| formula | space group | method | total magnetic moment [μB per formula unit] |
|---|---|---|---|
| Cs9C2N2I7 | Immm | r2SCAN meta-GGA | 0.00 |